| Crystal | Space group | System | Functional | Remark | Result | expt. |
|---|---|---|---|---|---|---|
| ordered Cs$_{0.5}$Li$_{0.5}$F | C2/c, No. 15 | - | r2SCAN | - | Cs a-axis RMS displacement at 298 K 0.138 Å; square root of the b-axis mean-square displacement of Cs at 298 K 0.156 Å; u$_{rms}$ of Cs along c at 298 K 0.139 Å; Li a-axis RMS displacement at 298 K 0.128 Å; square root of the b-axis mean-square displacement of Li at 298 K 0.143 Å; u$_{rms}$ of Li along c at 298 K 0.128 Å | - |
| antifluorite Mg2Sn | Fm-3m | - | r2SCAN + SOC | The undoped crystal's own electrons and holes change the coefficient by 10 μV/K or more up to 10¹⁹ per cm³ at 300 K, up to 10²⁰ at 600 K and up to 10²⁰ at 900 K, and the second set's often at heavier doping and lower temperature too. Those values, of which some even have their sign reversed, hang on the gap, and on giving electrons and holes the same relaxation time. r2SCAN usually makes a gap too narrow. HSE06 gives these bands a gap of 0.03 eV | intrinsic S at room temperature (DOS scattering model) -8 μV/K; intrinsic S at T = 600 K (DOS scattering model) -8 μV/K; intrinsic S at T = 900 K (DOS scattering model) -10 μV/K | - |
| RbFeS2 | C2/c | (001) surface, 7.2 Å film | PBEsol | - | E$_{vac}$ − E$_{CBM}$ 4.40 eV | - |
| NiReF6 | R-3 | - | r2SCAN+U | - | elastic stiffness C15 1.6 GPa | - |
| cubic zirconium monophosphide | - | - | HSE06 | doubtful: it includes the strain energy of another functional's geometry | enthalpy of formation -1.52 eV/atom | - |
| MgHgCd2Se4 | I-42m | Hg vacancy | r2SCAN+rVV10 with HSE06 band edges | - | zero-phonon line energy E$_{ZPL}$ for capture of an electron by the defect with charge -1 0.64 eV; lattice relaxation energy for electron capture by the -1 charge state 0.52 eV; average phonon energy for electron capture in charge state -1 17 meV; lower bound on the Huang–Rhys factor S for electron capture in charge state -1 30.0; classical barrier for nonradiative electron capture in the -1 charge state 0.01 eV | - |
| ordered HfNiSi$_{0.5}$Ge$_{1.5}$ | Amm2, No. 38 | - | HSE12s+SOC | - | density of states N(E) averaged over approximately E$_{F}$ ± 0.2 eV 0.183 states/eV per atom | - |
| C14 LuMg2 | P63/mmc | - | r2SCAN | - | ε$_{2}$^inter(3 eV) 8.5; ε$_{2}$^inter(5 eV) 4.9 | - |
| CeRhAs | Pnma | - | PBEsol | - | net magnetic moment μ 0.00 μ_B/atom | - |
| Tl$_{3}$GeTe$_{3}$ | R$\bar{3}$, No. 148 | temperature: 600, bands: hse06, carriers: holes, doping: 19 | strained cells' levels (r2SCAN, without spin-orbit coupling) | - | DP constant for holes 1.6 eV | - |
| BaFeIrO$_{6}$ | P312, No. 149 | - | HSE06 | - | calculated band-gap energy 0.77 eV | - |
| SiGe | R-3m | - | PET-OMat-S (machine-learned potential) | - | lowest zone-centre optic mode frequency (negative when imaginary) 53.35 cm-1 | - |
| Al(111) [Fm$\bar{3}$m]/MgTa$_{2}$O$_{6}$(101) [P4$_{2}$/mnm] interface, fit 2 | - | - | r2SCAN+rVV10 | - | minimum interfacial distance 1.83 Å; interface dipole barrier 0.307 eV | - |
| Mn$_{3}$(P$_{2}$O$_{7}$)$_{2}$ | P1, No. 1 | - | r2SCAN+U | - | net magnetization 0.52 T | - |
| SrY$_{2}$S$_{4}$ | Pnma, No. 62 | - | r2SCAN | - | calculated smallest direct gap 2.25 eV | band gap = 3.1 eV (orthorhombic) |
| MoAlB MAB phase | - | - | r2SCAN+rVV10 | - | theoretical density 6.43 g/cm3; signed distance to the hull of all other phases (positive above) -44 meV/atom; E$_{coh}$ per atom 5.83 eV/atom; density of states at the Fermi level 0.22 per eV per atom | density = 6.373 g/cm³ |
| V$_{12}$MoSi$_{3}$ | Pmmm, No. 47 | - | r2SCAN | - | CIELAB lightness L* 82; CIE a* 1; color parameter b* 1; C* (CIELAB color) 2 | - |
| C$_{4}$H$_{4}$BrCsN$_{2}$O$_{3}$(111) surface | P2$_{1}$/c, No. 14 | terminated by H over OHBr, from the bulk band edges | HSE06 | - | E$_{vac}$ − E$_{VBM}$ 6.64 eV | - |
| SrPt$_{2}$In$_{5}$ | Immm, No. 71 | - | r2SCAN | - | real part of the dielectric constant at a wavelength of 633 nm -11; imaginary dielectric function ε$_{2}$(633 nm) 23 | - |
| Cs3Nb2NdO8 | No. 164 | - | r2SCAN | - | electron band mass 0.94 m_e | - |
| TiAlSi$_{2}$C$_{3}$N | P3m1, No. 156 | - | r2SCAN | - | shear modulus G 163 GPa; modulus of elasticity in tension 394 GPa | - |
| Ba$_{2}$Cu$_{2}$CoAmO$_{7}$ | Pmm2, No. 25 | - | r2SCAN+U | - | net magnetic moment μ 0.00 μ_B/atom | - |
| KHfO$_{3}$ | C2/c, No. 15 | - | SevenNet-l3i5 (machine-learned potential) | - | lowest zone-centre optic mode frequency (negative when imaginary) 38.10 cm-1 | - |
| La$_{3}$Ir$_{4}$Ga$_{7}$ | C2/m, No. 12 | iridium-193 Mössbauer spectra | r2SCAN | - | mean isomer shift δ with respect to metallic iridium 0.79 mm/s | - |